Simulation summary

Task: estimate the r2SCAN meta-GGA result for Ti4InC2Sb (P-6m2) (remark: metallic, and in good metals electrons carry most of the heat).
Answer: bulk over shear modulus 1.56, longitudinal sound speed 6.45 km/s, transverse sound speed 3.79 km/s, mean sound speed 4.20 km/s, Debye temperature 507 K and minimum lattice thermal conductivity 1.3 W/(m K)

Task: estimate the r2SCAN meta-GGA result for ScRuZn2 (I4/mmm).
Answer: shear modulus 49.1 GPa, Young's modulus 132 GPa, Poisson ratio 0.34, density 7.68 g/cm³, hydrostatic bulk modulus 137 GPa and universal anisotropy index 2.4

Task: estimate the r2SCAN meta-GGA result for HfTaCuGeSi2S (P4/nmm).
Answer: density 8.96 g/cm³, energy above competing phases 45 meV/atom, cohesive energy 5.59 eV/atom and states at Fermi level 0.16 per eV per atom

Task: estimate the r2SCAN meta-GGA result for Ba3Al2SnGe (Imm2).
Answer: shear modulus 22.3 GPa, Young's modulus 55.1 GPa, Poisson ratio 0.23, density 4.57 g/cm³, hydrostatic bulk modulus 34.4 GPa and universal anisotropy index 0.43

Task: estimate the r2SCAN with HSE06 band edges result for the point defect Eu_Ag in 2H delafossite silver aluminate (in equilibrium with the phases into which the crystal would decompose) (remark: further charges may be stable).
Answer: formation energy with Fermi level at valence band top (charge +2) 1.77 eV, formation energy with Fermi level at valence band top (charge +1) 2.97 eV and formation energy with Fermi level at valence band top (charge 0) 5.70 eV

Task: estimate the r2SCAN meta-GGA result for AgI3O8 (Pnc2).
Answer: energy above hull 0.0 meV/atom, cohesive energy 2.71 eV/atom, density 5.21 g/cm³ and formation energy with spin-orbit coupling -0.249 eV/atom

Q: What does HSE06 hybrid DFT give for Bi on Te's site in Bi2Te3 (C2/m) (site 4i at 0.43 0 0.14)?
A: The transition level above valence band (+1/0) is 0.54 eV and the transition level below conduction band (+1/0) is 0.00 eV.

Task: estimate the DFT-LDA result for MgHg3S4 (P-43m).
Answer: volume 23.9 Å³ per atom

Q: What does r2SCAN+rVV10 give for Tl6TeS2 (P31m)?
A: The electrons per atom (filled shells, Tl 6s) is 1.7, the band centre from the valence band top (filled shells, Tl 6s) is -4.83 eV, the electrons per atom (filled shells, Tl 6p) is 1.2, the electrons per atom (filled shells, Te 5s) is 1.7, the band centre from the valence band top (filled shells, Te 5s) is -10.27 eV and the electrons per atom (filled shells, Te 5p) is 4.3.

Q: What does r2SCAN meta-GGA give for Lu3GaSe2 (Immm)?
A: The field gradient Vzz (Ga) is 6.43 ×10²¹ V/m², the field gradient's asymmetry (Ga) is 0.43, the quadrupole coupling size (Ga) is 26.6 MHz, the highest NQR line (Ga) is 13.7 MHz, the field gradient Vzz (Se) is -1.58 ×10²¹ V/m² and the field gradient's asymmetry (Se) is 0.69.

Task: estimate the HSE06 hybrid DFT result for glassy Al2O3-SiO2-TiO2 (36.9 mol% SiO2 and 9.2 mol% TiO2, balance Al2O3) (remark: a learned potential made the glass).
Answer: calculated gap with tail states 4.746 eV

Q: What does HSE06 hybrid DFT give for C18H16O5 (P-1)?
A: The calculated least direct gap is 3.83 eV and the calculated band gap with spin-orbit coupling is 3.81 eV.

Q: What does r2SCAN0 give for LaYO2(O2) (P21/m)?
A: The energy of formation is -3.16 eV per atom.

Q: What does r2SCAN shifted to the HSE06 gap give for ZnTeF6 (R-3)?
A: The refractive index at long wavelengths is 1.70, the electronic permittivity is 2.88, the refractive index at 589 nm is 1.73, the birefringence at long wavelengths is 0.010, the birefringence at 589 nm is 0.010 and the Abbe number is 27.

Q: What does r2SCAN+D3(BJ) give for a sheet of Hf3Zr2S9Te (Cm) (1 layer)?
A: The cleavage energy is 0.30 J/m².

Task: estimate the r2SCAN meta-GGA result for HfCu4Zn5 (P4/mmm).
Answer: unscreened plasma energy of free electrons 6.97 eV, least unscreened plasma energy over polarisations 6.19 eV, lowest plasmon 14.06 eV, plasmonic quality −ε1/ε2 at 633 nm 2.2, sunlight absorbed by an opaque piece 25 % and daylight through a 10 nm film 48 %

Task: estimate the r2SCAN meta-GGA result for CaAg2F8 (I422).
Answer: isochoric specific heat at 298 K 0.568 J/(g K)

Q: What does r2SCAN+U give for La2NiCoO6 (P21/c)?
A: The effective density of valence states at 300 K is 2.7e+19 per cm³, the distance to the next valence band of its spin is 0.00 eV and the distance to the valence top of the other spin is 0.57 eV.

Task: estimate the r2SCAN meta-GGA result for Sb3GaN4 (P3m1).
Answer: volume 15.5 Å³ per atom

Task: estimate the r2SCAN+rVV10 result for the zirconium tungstate(0001) surface (P-3m1).
Answer: surface semilocal electron affinity 5.47 eV and surface semilocal ionisation energy 9.40 eV

Task: estimate the r2SCAN meta-GGA result for FrTaB2O6 (Pmn21).
Answer: elastic constant (C44) 8.1 GPa, elastic constant (C55) 99.0 GPa and elastic constant (C66) 14.4 GPa

Task: estimate the r2SCAN+U result for CsPu(PO4)2 (P-3).
Answer: energy of formation -2.67 eV per atom

Q: What does r2SCAN+rVV10 give for glassy Al0.73La0.27O1.15N0.24 (remark: a learned potential made the glass)?
A: The Cahill-Pohl minimum thermal conductivity at 300 K is 1.1 W/(m K), the Cahill-Pohl minimum thermal conductivity at high temperature is 1.3 W/(m K), the longitudinal speed of sound is 6.18 km/s and the transverse speed of sound is 3.27 km/s.

Q: What does r2SCAN meta-GGA give for Sr2PtAuN (P4/mmm)?
A: The electrons per atom (filled shells, Pt 5d) is 8.6, the band centre from the Fermi level (filled shells, Pt 5d) is -4.06 eV, the electrons per atom (filled shells, Au 5d) is 9.9, the band centre from the Fermi level (filled shells, Au 5d) is -4.68 eV, the electrons per atom (filled shells, N 2p) is 4.4 and the band centre from the Fermi level (filled shells, N 2p) is -4.71 eV.

Q: What does PET-OMat-S (machine-learned potential) give for TaV3Pd4 (I4mm)?
A: The shear modulus (Hill average) is 33.41 GPa, the Young's modulus (Hill average) is 94.40 GPa, the highest zone-centre vibration of the computed cell is 248.7 cm⁻¹, the energy of mixing from TaPd and VPd in the P4/nmm structure is 16.42 meV/atom, the Poisson's ratio (Hill average) is 0.413 and the longitudinal speed of sound in a polycrystal is 4.631 km/s.

Q: What does r2SCAN meta-GGA give for KCaBr3 (R-3)?
A: The volume is 36.2 Å³ per atom.

Q: What does r2SCAN meta-GGA give for LaSc3Au2 (Pmc21)?
A: The elastic constant (C11) is 123 GPa, the elastic constant (C12) is 62.4 GPa, the elastic constant (C13) is 50.4 GPa, the elastic constant (C22) is 102 GPa, the elastic constant (C23) is 60.3 GPa and the elastic constant (C33) is 82.3 GPa.

Q: What does r2SCAN meta-GGA give for Sr2YPt4Sn3 (P-4m2)?
A: The resistivity times mean free path along worst axis is 51.2 ×10⁻¹⁶ Ω m².

Q: What does r2SCAN+U give for BaCoTeO6 (C2) (at 300 K)?
A: The lattice thermal conductivity within one 100 nm grain (a) is 5.6 W/(m K), the lattice thermal conductivity within one 100 nm grain (b) is 4.7 W/(m K) and the lattice thermal conductivity within one 100 nm grain (c) is 2.6 W/(m K).

Task: estimate the DFT-LDA result for Sc3InN4 (P4/mmm) (+1.5% uniaxial strain along [001], other dimensions held).
Answer: energy relative to the unstrained cell 2.825 meV/atom and uniaxial stress, positive in tension 5.179 GPa

Q: What does r2SCAN meta-GGA give for BaIrInSn (R3m)?
A: The states at the Fermi level is 0.57 per eV per atom.

Q: What does r2SCAN meta-GGA give for tetragonal double perovskite Sr2GaSbO6?
A: The highest phonon frequency is 786 cm-1, the mean phonon frequency is 320 cm-1, the Debye temperature of the mean phonon frequency is 614 K, the widest phonon gap is 56 cm-1, the zero point energy is 59.5 meV/atom and the isochoric specific heat at 298 K is 0.432 J/(g K).